Calculated properties

Task: estimate the MACE-MPA-0 (machine-learned potential) result for KNp2Te6 (space group #71) (+2% biaxial strain in the (001) plane).
Answer: strain energy 5.126 meV atom⁻¹ and average in-plane stress (σ_xx + σ_yy)/2 (tensile > 0) 1.136 GPa

Task: estimate the PET-MAD-S 1.6 (machine-learned potential) result for H-type La2Si2O7 (space group P-1) (+1.5% uniaxial strain along [010], other dimensions held).
Answer: strain energy 1.506 meV atom⁻¹ and uniaxial stress σ (positive in tension) 2.374 GPa

Q: What does MACE-MPA-0 (machine-learned potential) give for hexagonal Fe3Sn (-2.4% biaxial strain in the (0001) plane)?
A: The strain energy is 9.733 meV atom⁻¹ and the average in-plane stress (σ_xx + σ_yy)/2 (tensile > 0) is -4.892 GPa.

Task: estimate the GAM result for AgAlO2 (silver aluminium oxide) (space group #194) (+0.75% biaxial strain in the (11-20) plane).
Answer: strain energy 1.155 meV atom⁻¹ and average in-plane stress (σ_xx + σ_yy)/2 (tensile > 0) 2.411 GPa

Q: What does r²SCAN+rVV10 give for InGeTe3 (space group #162) (+1% biaxial strain in the (0001) plane, other dimensions held)?
A: The strain energy is 1.851 meV atom⁻¹ and the average in-plane stress (σ_xx + σ_yy)/2 (tensile > 0) is 0.994 GPa.

Task: estimate the AM05 result for MgCdTe2 (space group P-4m2) (+2.4% biaxial strain in the (001) plane).
Answer: strain energy 4.462 meV atom⁻¹ and average in-plane stress (σ_xx + σ_yy)/2 (tensile > 0) 0.867 GPa

Q: What does PBE0 give for ordered Si0.5Ge0.25Sn0.25 (space group #42) (+0.5% uniaxial strain along [001]) (remark: doubtful: the k-mesh, or the interpolation on it, may be too coarse)?
A: The strain energy is 0.181 meV atom⁻¹ and the uniaxial stress σ (positive in tension) is 0.555 GPa.

Task: estimate the PET-OMat-S (machine-learned potential) result for Ir2Co3PtAl2 (space group Pmmm) (-1% biaxial strain in the (001) plane).
Answer: strain energy 1.963 meV atom⁻¹ and average in-plane stress (σ_xx + σ_yy)/2 (tensile > 0) -2.487 GPa

Task: estimate the PBEsol result for WO3 (tungstic oxide) (space group #129) (+3% shear strain between [001] and [110]).
Answer: strain energy 2.320 meV atom⁻¹ and shear stress component 1.786 GPa

Q: What does PET-MAD-S 1.6 (machine-learned potential) give for Sc5Sb4S (space group Immm) (-1.6% uniaxial strain along [010])?
A: The strain energy is 3.103 meV atom⁻¹ and the uniaxial stress σ (positive in tension) is -2.629 GPa.

Q: What does N12 give for Au (gold) (space group #225) (-1.5% biaxial strain in the (111) plane) (remark: doubtful)?
A: The strain energy is 3.252 meV atom⁻¹.

Task: estimate the WC result for CaHOF (space group #160) (+1.6% biaxial strain in the (0001) plane).
Answer: strain energy 2.600 meV atom⁻¹ and average in-plane stress (σ_xx + σ_yy)/2 (tensile > 0) 1.972 GPa

Task: estimate the LDA result for In2GaAlSe4 (space group #5) (+3% biaxial strain in the (001) plane).
Answer: strain energy 7.262 meV atom⁻¹ and average in-plane stress (σ_xx + σ_yy)/2 (tensile > 0) 1.394 GPa

Task: estimate the r²SCAN+D3(BJ) result for K2MgH3F (space group #71) (+1% biaxial strain in the (001) plane).
Answer: strain energy 0.715 meV atom⁻¹ and average in-plane stress (σ_xx + σ_yy)/2 (tensile > 0) 0.742 GPa

Q: What does PBEsol give for SnGe5S2Te4 (space group #8) (+1% uniaxial strain along [100])?
A: The strain energy is 0.522 meV atom⁻¹ and the uniaxial stress σ (positive in tension) is 0.660 GPa.

Task: estimate the PBEsol result for ordered Ga0.4Al0.6As (space group #8) (-0.8% uniaxial strain along [100]).
Answer: strain energy 0.559 meV atom⁻¹ and uniaxial stress σ (positive in tension) -0.984 GPa

Task: estimate the PBEsol result for α-ditantalum carbide (space group #164) (+1.12% shear strain between [1-100] and [0001]).
Answer: strain energy 0.700 meV atom⁻¹ and shear stress component 1.449 GPa

Q: What does rev-vdW-DF2 give for Ge3Cl2Br4 (space group P-3m1) (+3.6% biaxial strain in the (0001) plane, other dimensions held)?
A: The strain energy is 11.37 meV atom⁻¹ and the average in-plane stress (σ_xx + σ_yy)/2 (tensile > 0) is 1.791 GPa.

Q: What does PET-OMat-S+D3(BJ) (machine-learned potential) give for AlGeTaO6 (space group #102) (+3% uniaxial strain along [001])?
A: The strain energy is 10.32 meV atom⁻¹ and the uniaxial stress σ (positive in tension) is 10.61 GPa.

Task: estimate the LDA result for CuAu-ordered CuInS2 (space group P-4m2) (+1.6% biaxial strain in the (001) plane, other dimensions held).
Answer: strain energy 5.575 meV atom⁻¹ and average in-plane stress (σ_xx + σ_yy)/2 (tensile > 0) 2.691 GPa

Q: What does HSE06 give for tetragonal AGS (+1.6% biaxial strain in the (110) plane) (remark: doubtful: two programs disagree under PBEsol)?
A: The strain energy is 3.481 meV atom⁻¹.

Q: What does vdW-DF3-opt1 give for Ti3InN (space group Pm-3m) (+2% biaxial strain in the (001) plane)?
A: The strain energy is 4.235 meV atom⁻¹ and the average in-plane stress (σ_xx + σ_yy)/2 (tensile > 0) is 2.899 GPa.

Q: What does PET-MAD-S 1.6 (machine-learned potential) give for Pt5LiAg2 (space group #139) (+3% biaxial strain in the (001) plane, other dimensions held)?
A: The strain energy is 26.73 meV atom⁻¹ and the average in-plane stress (σ_xx + σ_yy)/2 (tensile > 0) is 8.554 GPa.

Task: estimate the PET-MAD-S 1.6 (machine-learned potential) result for Mg2NiN2 (space group #12) (+3% biaxial strain in the (001) plane).
Answer: strain energy 15.68 meV atom⁻¹ and average in-plane stress (σ_xx + σ_yy)/2 (tensile > 0) 6.724 GPa

Q: What does LDA give for CdHfF6 (space group #123) (-2.25% biaxial strain in the (001) plane)?
A: The strain energy is 17.25 meV atom⁻¹ and the average in-plane stress (σ_xx + σ_yy)/2 (tensile > 0) is -6.863 GPa.

Q: What does GFN1-xTB (tight binding) give for luzonite-type In0.25Ga0.75N (+2% uniaxial strain along [110], other dimensions held)?
A: The strain energy is 2.738 meV atom⁻¹ and the uniaxial stress σ (positive in tension) is 3.128 GPa.

Q: What does MACE-MPA-0 (machine-learned potential) give for Nb2C (niobium hemicarbide) (space group #164) (+2.25% biaxial strain in the (10-10) plane)?
A: The strain energy is 8.488 meV atom⁻¹ and the average in-plane stress (σ_xx + σ_yy)/2 (tensile > 0) is 3.024 GPa.

Q: What does EAM (force field) give for CoNi4Al5 (space group #156) (-3.6% biaxial strain in the (0001) plane, other dimensions held) (remark: doubtful: it relaxed to a cell whose proportions differ from the given one's by over 8%)?
A: The strain energy is 19.05 meV atom⁻¹ and the average in-plane stress (σ_xx + σ_yy)/2 (tensile > 0) is -7.419 GPa.

Q: What does PET-OMAD-S (machine-learned potential) give for Y2ScRh3Ni3In3 (space group #44) (-0.5% biaxial strain in the (010) plane)?
A: The strain energy is 0.492 meV atom⁻¹ and the average in-plane stress (σ_xx + σ_yy)/2 (tensile > 0) is -0.968 GPa.

Task: estimate the WC result for GaBP2 (space group #115) (-1.2% biaxial strain in the (110) plane).
Answer: strain energy 3.241 meV atom⁻¹ and average in-plane stress (σ_xx + σ_yy)/2 (tensile > 0) -2.740 GPa

Task: estimate the LDA result for In4GaAsSb4 (space group Imm2) (+2.4% biaxial strain in the (001) plane, other dimensions held).
Answer: strain energy 11.77 meV atom⁻¹ and average in-plane stress (σ_xx + σ_yy)/2 (tensile > 0) 2.377 GPa

Q: What does PET-MAD-S 1.6 (machine-learned potential) give for HgZn4STe4 (space group #160) (+1% uniaxial strain along [1-100], other dimensions held)?
A: The strain energy is 0.695 meV atom⁻¹ and the uniaxial stress σ (positive in tension) is 0.774 GPa.